DFT results

## triclinic La3Mo2O10 (space group P1, No. 1)
r²SCAN+U results
remark: the magnetic order is undecided
net magnetic moment: 1.00 μB/formula unit